Computed values

r²SCAN+rVV10 gives the n = 2 Ruddlesden–Popper Sr3Ti2O7 (001) surface a surface EA (semi-local DFT) of 1.68 eV and a surface semi-local DFT ionization potential (IP) of 4.04 eV.

r²SCAN+rVV10 predicts that the LaY7O12 (011) surface (space group No. 15) has a surface EA (semi-local DFT) of 1.46 eV and a surface semi-local DFT ionization potential (IP) of 6.00 eV.

r²SCAN+rVV10 gives the Al4SiC4 (10-10) surface (space group No. 186) (remark: a learned potential puts a cut that couldn't be used 0.64 J/m² lower) a surface EA (semi-local DFT) of 3.17 eV and a surface semi-local DFT ionization potential (IP) of 4.60 eV.

r²SCAN+rVV10 predicts that the (001) surface of MgHg4Te5 (space group I-4m2) has a surface EA (semi-local DFT) of 4.89 eV and a surface semi-local DFT ionization potential (IP) of 4.99 eV.

r²SCAN+rVV10 gives the LN-type ZnSnO3 (11-20) surface a surface EA (semi-local DFT) of 5.78 eV and a surface semi-local DFT ionization potential (IP) of 7.80 eV.

r²SCAN+rVV10 gives the ordered ZnTe0.75Se0.25 (010) surface (space group No. 25) a surface EA (semi-local DFT) of 3.72 eV and a surface semi-local DFT ionization potential (IP) of 5.33 eV.

r²SCAN+rVV10 gives the CsTbZnSe3 (010) surface (space group No. 63) (remark: 4f levels left out) a surface EA (semi-local DFT) of 0.59 eV and a surface semi-local DFT ionization potential (IP) of 3.09 eV.